Q: What does optB88-vdW give for triclinic Hf4CN2 (P1) (P1-ordered, unlike-pair fraction 75%)?
A: The density of states within about 0.4 eV of the Fermi level is 0.296 states/eV per atom.